{"formula": "Mg4HgCd3Zn4As8", "sg": "I41", "xc": "r2SCAN", "bulk modulus [GPa]": 54}
{"formula": "CdSeO4", "sg": "Pmn21", "xc": "r2SCAN", "electron Fröhlich coupling constant": 2.03, "stabilisation energy of the electron polaron [meV]": 88, "polaronic electron mass [m₀]": 0.52, "dimensionless Fröhlich hole–phonon coupling constant": 7.45, "mean LO phonon frequency ωLO [meV]": 42}
{"formula": "LaFe2CoC", "sg": "P4/mmm", "xc": "rVV10", "mean density of states in a window of roughly ±0.2 eV centred on EF [states/eV per atom]": 0.915, "spin polarisation near the Fermi level [%]": -62.90}
{"formula": "Li4AgF5", "sg": "R-3m", "xc": "r2SCAN, Reuss's bound at 300 K", "bulk modulus (Reuss bound) at 300 K calculated with r²SCAN [GPa]": 65.9}
{"formula": "Sc3S2", "sg": "R-3m", "xc": "r2SCAN", "EFG tensor eigenvalue Vzz for S [×10²¹ V/m²]": 0.59, "asymmetry parameter η of the S EFG tensor": 0.00, "absolute value of eQV_zz/h at the sulfur nucleus [MHz]": 0.991, "highest-frequency S NQR line [MHz]": 0.496}
{"formula": "Co2Pd", "sg": "I4/mmm", "xc": "r2SCAN", "perceptual lightness L*": 88, "CIE 1976 a* coordinate": -1, "CIELAB b* (+ yellow, − blue)": 8, "colour coordinate C* (CIELAB)": 8}
{"formula": "Ba3Ga4Al2", "sg": "C2/m", "xc": "r2SCAN", "perceptual lightness L*": 74, "CIE 1976 a* coordinate": 1, "CIELAB b* (+ yellow, − blue)": -4, "colour coordinate C* (CIELAB)": 5}
{"formula": "GaAs0.0625P0.375Sb0.5625/Zn0.125Cd0.875S on InP(110)", "xc": "HSE06+SOC", "Ev(GaAs0.0625P0.375Sb0.5625) - Ev(Zn0.125Cd0.875S) [eV]": 1.752, "calculated band gap Eg of GaAs0.0625P0.375Sb0.5625 [eV]": 0.892, "calculated band gap Eg of Zn0.125Cd0.875S [eV]": 2.081}